Calculated properties

TiSnS3 (P2_1/m, No. 11)
functional: r²SCAN+rVV10
mean Bader charge on titanium atoms: 1.82 e
mean Bader charge on tin atoms: 1.17 e
mean Bader charge on sulfur atoms: -1.00 e

Ti2P (P-62m, No. 189)
functional: r2SCAN meta-GGA
mean Bader charge on titanium atoms: 1.08 e
mean Bader charge on phosphorus atoms: -2.16 e

AgNiF4 (Cmmm, No. 65)
functional: r²SCAN+U
mean Bader charge on silver atoms: 1.26 e
mean Bader charge on nickel atoms: 1.53 e
mean Bader charge on fluorine atoms: -0.70 e

Ho2RhGe2 (C2/m)
functional: r2SCAN meta-GGA
mean Bader charge on holmium atoms: 1.56 e
mean Bader charge on rhodium atoms: -1.20 e
mean Bader charge on germanium atoms: -0.96 e

Co10SnB3 (Fm-3m, No. 225)
functional: r2SCAN meta-GGA
mean Bader charge on cobalt atoms: 0.09 e
mean Bader charge on tin atoms: 0.62 e
mean Bader charge on boron atoms: -0.49 e

Sr2FeIrO6 (P2_1/c, No. 14)
functional: r²SCAN+U
mean Bader charge on strontium atoms: 1.64 e
mean Bader charge on iron atoms: 1.91 e
mean Bader charge on iridium atoms: 2.04 e
mean Bader charge on oxygen atoms: -1.20 e

PdIr2O6 (P321, No. 150)
functional: r2SCAN meta-GGA
mean Bader charge on palladium atoms: 1.48 e
mean Bader charge on iridium atoms: 1.90 e
mean Bader charge on oxygen atoms: -0.88 e

ScV5Ru6 (Cmmm)
functional: r2SCAN meta-GGA
mean Bader charge on scandium atoms: 1.50 e
mean Bader charge on vanadium atoms: 1.10 e
mean Bader charge on ruthenium atoms: -1.16 e

RbAg2PO4 (I-42m, No. 121)
functional: r2SCAN meta-GGA
mean Bader charge on rubidium atoms: 0.84 e
mean Bader charge on silver atoms: 0.66 e
mean Bader charge on phosphorus atoms: 3.84 e
mean Bader charge on oxygen atoms: -1.50 e

La6Ni3Sn14 (Pmm2)
functional: r2SCAN meta-GGA
mean Bader charge on lanthanum atoms: 1.39 e
mean Bader charge on nickel atoms: -0.58 e
mean Bader charge on tin atoms: -0.47 e

BaPtSi (P2_13, No. 198)
functional: r2SCAN meta-GGA
mean Bader charge on barium atoms: 1.28 e
mean Bader charge on platinum atoms: -1.81 e
mean Bader charge on silicon atoms: 0.53 e

Y2Ru3Pt (R-3m)
functional: r2SCAN meta-GGA
mean Bader charge on yttrium atoms: 1.66 e
mean Bader charge on ruthenium atoms: -0.66 e
mean Bader charge on platinum atoms: -1.33 e

VGaAl2 (I4/mmm, No. 139)
functional: r2SCAN meta-GGA
mean Bader charge on vanadium atoms: 0.30 e
mean Bader charge on gallium atoms: -0.82 e
mean Bader charge on aluminum atoms: 0.26 e

YRuGa2 (Pnma)
functional: r2SCAN meta-GGA
mean Bader charge on yttrium atoms: 1.64 e
mean Bader charge on ruthenium atoms: -1.25 e
mean Bader charge on gallium atoms: -0.20 e

RbCO2N4 (C2/c, No. 15)
functional: r2SCAN meta-GGA
mean Bader charge on rubidium atoms: 0.91 e
mean Bader charge on carbon atoms: 1.50 e
mean Bader charge on oxygen atoms: -0.58 e
mean Bader charge on nitrogen atoms: -0.31 e

TaZnGaAl (I-4m2, No. 119)
functional: r2SCAN meta-GGA
mean Bader charge on tantalum atoms: -0.10 e
mean Bader charge on zinc atoms: -0.27 e
mean Bader charge on gallium atoms: -0.43 e
mean Bader charge on aluminum atoms: 0.80 e

RaH2SiP4O14 (P-1, No. 2)
functional: r2SCAN meta-GGA
mean Bader charge on radium atoms: 1.77 e
mean Bader charge on hydrogen atoms: 0.68 e
mean Bader charge on silicon atoms: 3.39 e
mean Bader charge on phosphorus atoms: 3.90 e
mean Bader charge on oxygen atoms: -1.58 e

C24H20Mn3N10O10 (P-1, No. 2)
functional: r²SCAN+rVV10
mean Bader charge on manganese atoms: 1.58 e
mean Bader charge on carbon atoms: 0.46 e
mean Bader charge on oxygen atoms: -1.29 e
mean Bader charge on nitrogen atoms: -0.70 e
mean Bader charge on hydrogen atoms: 0.20 e

Ti3NiZn2 (P4mm, No. 99)
functional: r2SCAN meta-GGA
mean Bader charge on titanium atoms: 0.92 e
mean Bader charge on nickel atoms: -0.92 e
mean Bader charge on zinc atoms: -0.82 e

GdSbSe (P4/nmm, No. 129)
functional: r²SCAN+rVV10
mean Bader charge on gadolinium atoms: 1.76 e
mean Bader charge on antimony atoms: -0.49 e
mean Bader charge on selenium atoms: -1.27 e

V2Mn3Ru3 (R3m, No. 160)
functional: r2SCAN meta-GGA
mean Bader charge on vanadium atoms: 1.04 e
mean Bader charge on manganese atoms: 0.37 e
mean Bader charge on ruthenium atoms: -1.07 e

CsAuSiSe3 (C2/m, No. 12)
functional: r²SCAN+rVV10
mean Bader charge on cesium atoms: 0.83 e
mean Bader charge on gold atoms: -0.09 e
mean Bader charge on silicon atoms: 2.22 e
mean Bader charge on selenium atoms: -0.98 e

Fr2MnTe2 (Ibam, No. 72)
functional: r²SCAN+rVV10
mean Bader charge on francium atoms: 0.76 e
mean Bader charge on manganese atoms: 0.90 e
mean Bader charge on tellurium atoms: -1.21 e

ScMn2BC (Cmcm, No. 63)
functional: r2SCAN meta-GGA
mean Bader charge on scandium atoms: 1.72 e
mean Bader charge on manganese atoms: 0.46 e
mean Bader charge on boron atoms: -1.03 e
mean Bader charge on carbon atoms: -1.61 e

PbTe (I4/mmm)
functional: r²SCAN+rVV10
mean Bader charge on lead atoms: 0.70 e
mean Bader charge on tellurium atoms: -0.70 e

TaFeAs (Pnma, No. 62)
functional: r2SCAN meta-GGA
mean Bader charge on tantalum atoms: 1.20 e
mean Bader charge on iron atoms: -0.04 e
mean Bader charge on arsenic atoms: -1.16 e

Cu2PtGa (P21/m)
functional: r2SCAN meta-GGA
mean Bader charge on copper atoms: 0.11 e
mean Bader charge on platinum atoms: -0.87 e
mean Bader charge on gallium atoms: 0.64 e

ZrMn5Al7 (Cm, No. 8)
functional: r2SCAN meta-GGA
mean Bader charge on zirconium atoms: 1.41 e
mean Bader charge on manganese atoms: -0.92 e
mean Bader charge on aluminum atoms: 0.46 e

Pt9In2Al (P4/mmm, No. 123)
functional: r2SCAN meta-GGA
mean Bader charge on platinum atoms: -0.50 e
mean Bader charge on indium atoms: 1.14 e
mean Bader charge on aluminum atoms: 2.18 e

BaMgGa2Al (I-4m2, No. 119)
functional: r2SCAN meta-GGA
mean Bader charge on barium atoms: 1.17 e
mean Bader charge on magnesium atoms: 1.43 e
mean Bader charge on gallium atoms: -1.48 e
mean Bader charge on aluminum atoms: 0.35 e

Ni4Pt (I4/m, No. 87)
functional: r2SCAN meta-GGA
mean Bader charge on nickel atoms: 0.17 e
mean Bader charge on platinum atoms: -0.68 e

YZrAs (P4/nmm)
functional: r2SCAN meta-GGA
mean Bader charge on yttrium atoms: 1.47 e
mean Bader charge on zirconium atoms: 0.59 e
mean Bader charge on arsenic atoms: -2.06 e